Calculated properties

- monoclinic AlGa2 [C2/m]: r2SCAN meta-GGA plasma frequency 10.42 eV, rms Fermi velocity 14.9 ×10⁵ m/s, resistivity times mean free path 7.15 ×10⁻¹⁶ Ω m², lowest plasma frequency 10.28 eV, highest plasma frequency 10.59 eV, resistivity times mean free path along best axis 6.99 ×10⁻¹⁶ Ω m²
- tetragonal Co2Hf2Sc [P4/mbm]: r2SCAN meta-GGA plasma frequency 2.55 eV, rms Fermi velocity 2.14 ×10⁵ m/s, resistivity times mean free path 17.7 ×10⁻¹⁶ Ω m², lowest plasma frequency 2.20 eV, highest plasma frequency 3.13 eV, resistivity times mean free path along best axis 11.7 ×10⁻¹⁶ Ω m²
- orthorhombic ordered Hf0.75Ti0.25 [Imm2]: r2SCAN meta-GGA plasma frequency 3.95 eV, rms Fermi velocity 4.24 ×10⁵ m/s, resistivity times mean free path 13.9 ×10⁻¹⁶ Ω m², lowest plasma frequency 3.93 eV, highest plasma frequency 3.99 eV, resistivity times mean free path along best axis 13.2 ×10⁻¹⁶ Ω m²
- tetragonal FeTaY [P4/nmm]: r2SCAN meta-GGA plasma frequency 3.60 eV, rms Fermi velocity 3.58 ×10⁵ m/s, resistivity times mean free path 14.5 ×10⁻¹⁶ Ω m², lowest plasma frequency 1.93 eV, highest plasma frequency 4.20 eV, resistivity times mean free path along best axis 11.0 ×10⁻¹⁶ Ω m²
- tetragonal IrNbRhW [I-4m2]: r2SCAN meta-GGA plasma frequency 7.41 eV, rms Fermi velocity 6.86 ×10⁵ m/s, resistivity times mean free path 6.68 ×10⁻¹⁶ Ω m², lowest plasma frequency 6.69 eV, highest plasma frequency 7.75 eV, resistivity times mean free path along best axis 5.91 ×10⁻¹⁶ Ω m²
- trigonal BaGa2MgPd2 [P-3m1]: r2SCAN meta-GGA plasma frequency 4.87 eV, rms Fermi velocity 6.16 ×10⁵ m/s, resistivity times mean free path 14.3 ×10⁻¹⁶ Ω m², lowest plasma frequency 1.96 eV, highest plasma frequency 5.81 eV, resistivity times mean free path along best axis 10.6 ×10⁻¹⁶ Ω m²
- monoclinic AgCa2Cu [P21/m]: r2SCAN meta-GGA plasma frequency 4.84 eV, rms Fermi velocity 6.27 ×10⁵ m/s, resistivity times mean free path 14.3 ×10⁻¹⁶ Ω m², lowest plasma frequency 4.13 eV, highest plasma frequency 5.80 eV, resistivity times mean free path along best axis 10.5 ×10⁻¹⁶ Ω m²
- orthorhombic GeRh2Zr [Cmcm]: r2SCAN meta-GGA plasma frequency 3.74 eV, rms Fermi velocity 4.12 ×10⁵ m/s, resistivity times mean free path 15.4 ×10⁻¹⁶ Ω m², lowest plasma frequency 3.11 eV, highest plasma frequency 4.73 eV, resistivity times mean free path along best axis 9.85 ×10⁻¹⁶ Ω m²
- NiCu7 [Fm-3m]: r2SCAN meta-GGA plasma frequency 6.32 eV, rms Fermi velocity 7.62 ×10⁵ m/s, resistivity times mean free path 9.86 ×10⁻¹⁶ Ω m²
- tetragonal Au2Be [I4/mmm]: r2SCAN meta-GGA plasma frequency 8.56 eV, rms Fermi velocity 12.9 ×10⁵ m/s, resistivity times mean free path 8.86 ×10⁻¹⁶ Ω m², lowest plasma frequency 8.45 eV, highest plasma frequency 8.79 eV, resistivity times mean free path along best axis 8.75 ×10⁻¹⁶ Ω m²
- LaAu2ZnGa2 [P-3m1]: r2SCAN meta-GGA plasma frequency 5.02 eV, rms Fermi velocity 6.48 ×10⁵ m/s, resistivity times mean free path 13.5 ×10⁻¹⁶ Ω m², lowest plasma frequency 3.84 eV, highest plasma frequency 5.52 eV, resistivity times mean free path along best axis 11.7 ×10⁻¹⁶ Ω m²
- Ca3Ag2Zn4 [C2/m]: r2SCAN meta-GGA plasma frequency 4.51 eV, rms Fermi velocity 5.78 ×10⁵ m/s, resistivity times mean free path 15.5 ×10⁻¹⁶ Ω m², lowest plasma frequency 3.01 eV, highest plasma frequency 5.25 eV, resistivity times mean free path along best axis 11.9 ×10⁻¹⁶ Ω m²
- orthorhombic Al4CaNi2Sc [Amm2]: r2SCAN meta-GGA plasma frequency 4.02 eV, rms Fermi velocity 4.56 ×10⁵ m/s, resistivity times mean free path 14.8 ×10⁻¹⁶ Ω m², lowest plasma frequency 3.39 eV, highest plasma frequency 4.77 eV, resistivity times mean free path along best axis 11.3 ×10⁻¹⁶ Ω m²
- Ag2FeF6 [P42/mnm]: r²SCAN+U plasma frequency 1.23 eV, rms Fermi velocity 1.34 ×10⁵ m/s, resistivity times mean free path 46.9 ×10⁻¹⁶ Ω m², lowest plasma frequency 0.55 eV, highest plasma frequency 1.46 eV, resistivity times mean free path along best axis 33.5 ×10⁻¹⁶ Ω m²
- chi-Mo5Re24: r2SCAN meta-GGA plasma frequency 1.87 eV, rms Fermi velocity 1.50 ×10⁵ m/s, resistivity times mean free path 23.8 ×10⁻¹⁶ Ω m²
- monoclinic GaMgMn [P21/m]: r2SCAN meta-GGA plasma frequency 3.24 eV, rms Fermi velocity 5.00 ×10⁵ m/s, resistivity times mean free path 25.2 ×10⁻¹⁶ Ω m², lowest plasma frequency 2.37 eV, highest plasma frequency 3.83 eV, resistivity times mean free path along best axis 19.6 ×10⁻¹⁶ Ω m²